* Ca2NiZn4Ga3 (P-4m2): DFT-r2SCAN real part ε_1 of the complex permittivity for 633 nm light -6.8, Im(ε) at 633 nm 15
* BaPdRuO6 (P312): DFT-r2SCAN real part ε_1 of the complex permittivity for 633 nm light 5.7, Im(ε) at 633 nm 8.0
* Hf3NiIr2ZnAl2 (Amm2): DFT-r2SCAN real part ε_1 of the complex permittivity for 633 nm light 1.8, Im(ε) at 633 nm 22
* ScRhAu2 (I-4m2): DFT-r2SCAN real part ε_1 of the complex permittivity for 633 nm light 4.4, Im(ε) at 633 nm 26
* YCu4Au (F-43m): DFT-r2SCAN real part ε_1 of the complex permittivity for 633 nm light 6.9, Im(ε) at 633 nm 13
* Hf6MoZn5 (Cmmm): DFT-r2SCAN real part ε_1 of the complex permittivity for 633 nm light 8.2, Im(ε) at 633 nm 25
* LaCu2AlSn (P4/nmm): DFT-r2SCAN real part ε_1 of the complex permittivity for 633 nm light -0.16, Im(ε) at 633 nm 14
* SrPd4Au2 (I4/mmm): DFT-r2SCAN real part ε_1 of the complex permittivity for 633 nm light -2.7, Im(ε) at 633 nm 17
* Y2Rh2Si (C2/c): DFT-r2SCAN real part ε_1 of the complex permittivity for 633 nm light 0.64, Im(ε) at 633 nm 16
* Zr2NbPt (Ama2): DFT-r2SCAN real part ε_1 of the complex permittivity for 633 nm light -13, Im(ε) at 633 nm 31
* Ba5Pt2Zn5 (C2/m): DFT-r2SCAN real part ε_1 of the complex permittivity for 633 nm light -6.8, Im(ε) at 633 nm 11
* SrRh2Al10 (Cmcm): DFT-r2SCAN real part ε_1 of the complex permittivity for 633 nm light 1.6, Im(ε) at 633 nm 37
* Ta2NbMo (F-43m): DFT-r2SCAN real part ε_1 of the complex permittivity for 633 nm light -0.35, Im(ε) at 633 nm 19
* InSn (P4/mmm): DFT-r2SCAN real part ε_1 of the complex permittivity for 633 nm light -42, Im(ε) at 633 nm 24
* CuAg6Au5 (Immm): DFT-r2SCAN real part ε_1 of the complex permittivity for 633 nm light -14, Im(ε) at 633 nm 2.3
* TiNiZnAl (F-43m): DFT-r2SCAN real part ε_1 of the complex permittivity for 633 nm light 4.6, Im(ε) at 633 nm 16
* BaYPt2P2 (P-3m1): DFT-r2SCAN real part ε_1 of the complex permittivity for 633 nm light -1.7, Im(ε) at 633 nm 9.4
* TaRhIrAl (I-4m2): DFT-r2SCAN real part ε_1 of the complex permittivity for 633 nm light 14, Im(ε) at 633 nm 19
* Mg2Rh3Sb (Cmmm): DFT-r2SCAN real part ε_1 of the complex permittivity for 633 nm light 1.4, Im(ε) at 633 nm 16
* NiRh3Al4 (P4/mmm): DFT-r2SCAN real part ε_1 of the complex permittivity for 633 nm light -1.3, Im(ε) at 633 nm 13
* Ti2Nb4Ge5 (Ibam): DFT-r2SCAN real part ε_1 of the complex permittivity for 633 nm light 6.9, Im(ε) at 633 nm 20
* Cu5Ga3 (Cmcm): DFT-r2SCAN real part ε_1 of the complex permittivity for 633 nm light -15, Im(ε) at 633 nm 25
* TiNbTe4 (P2/m): r2SCAN+rVV10 real part ε_1 of the complex permittivity for 633 nm light 4.1, Im(ε) at 633 nm 6.9
* Ni11As8 (P41212): DFT-r2SCAN real part ε_1 of the complex permittivity for 633 nm light -4.6, Im(ε) at 633 nm 19
* CaMgAuIn (C2/m): DFT-r2SCAN real part ε_1 of the complex permittivity for 633 nm light -3.1, Im(ε) at 633 nm 20
* C15 NbCr2 (Fd-3m): DFT-r2SCAN real part ε_1 of the complex permittivity for 633 nm light 8.2, Im(ε) at 633 nm 48
* Sc5Sn2Si2 (Cmce): DFT-r2SCAN real part ε_1 of the complex permittivity for 633 nm light 3.8, Im(ε) at 633 nm 15
* Sc2MoAl3 (R-3m): DFT-r2SCAN real part ε_1 of the complex permittivity for 633 nm light 1.8, Im(ε) at 633 nm 18
* La2Cu3Al (P63/mmc): DFT-r2SCAN real part ε_1 of the complex permittivity for 633 nm light -7.0, Im(ε) at 633 nm 27
* LaNiRh (Imma): DFT-r2SCAN real part ε_1 of the complex permittivity for 633 nm light -2.5, Im(ε) at 633 nm 23
* LaAu2In2 (P4/nmm): DFT-r2SCAN real part ε_1 of the complex permittivity for 633 nm light -8.0, Im(ε) at 633 nm 15
* CuAgAu2 (I4/mmm): DFT-r2SCAN real part ε_1 of the complex permittivity for 633 nm light -11, Im(ε) at 633 nm 4.1